Simulation summary

We ran PBE+U on olivine FeLiPO<sub>4</sub> and found that its conventional cell volume is 301.0 Å³, its number of formula units Z is 4 and its volume per atom is 10.75 Å³.
When Al<sub>3</sub>Zr<sub>2</sub>C<sub>4</sub> (P6<sub>3</sub>/mmc, no. 194) is calculated with MACE-MPA-0 (machine-learned potential), the conventional cell volume (18 atoms) is 217.6 Å³ and the volume per atom is 12.09 Å³.
When cubic K<sub>3</sub>Sb is calculated with r2SCAN+rVV10, the conventional cell volume is 589.0 Å³ and the number of formula units Z is 4.
We ran HISS on Be2Cd2S3Te (R3m) and found that its conventional cell volume (hexagonal axes) is 518.1 Å³ and its number of formula units Z is 3.